First-principles data

r²SCAN+rVV10 gives melt-quenched amorphous Ge₂₁As₂₆Te₄₃Se₁₀ (remark: a learned potential made the glass) a mean Born charge (As) of 0.52 e, a mean Born charge (Ge) of 2.08 e, a mean Born charge (Se) of -1.70 e and a mean Born charge (Te) of -0.90 e.
r²SCAN with HSE06 band edges gives a Bi-on-Ta antisite defect in orthorhombic BiO₄Ta (space group Pnna) (remark: further charges may be stable) a transition level above valence band (+2/0) of 0.29 eV, a transition level below conduction band (+2/0) of 4.16 eV, a transition level above valence band (0/-2) of 2.29 eV and a transition level below conduction band (0/-2) of 2.16 eV.
DFT (r2SCAN) predicts that rhombohedral La₂Mg₉Sr (space group R-3m) has a resistivity times mean free path along worst axis of 21.2 ×10⁻¹⁶ Ω m².
DFT (r2SCAN) predicts that clinocervantite (O₂Sb) has a static dielectric constant of 19.5. Experimentally, O2Sb (Pna21) has a static permittivity of 10.1 (at about 2 MHz).
DFT (r2SCAN) predicts that tetragonal Br₅ClCs₂Ir (100) (space group I4mm) (3.7 Å thick film) has a surface energy of 0.14 J/m2.
DFT (r2SCAN) gives tetragonal Ge₂LaZn₂ (space group I4/mmm) a field gradient Vzz (La) of 5.86 ×10²¹ V/m², a field gradient's asymmetry (La) of 0.00, a quadrupole coupling size (La) of 29.2 MHz, a highest NQR line (La) of 6.26 MHz, a field gradient Vzz (Zn) of -1.34 ×10²¹ V/m² and a field gradient's asymmetry (Zn) of 0.00.
r²SCAN+rVV10 gives tetragonal SnTeZr (space group P4/nmm) a formation energy of -0.82 eV/atom.
DFT (r2SCAN) gives tetragonal As₂Pd₂Pr (103) (space group I4/mmm) a work function of 4.01 eV.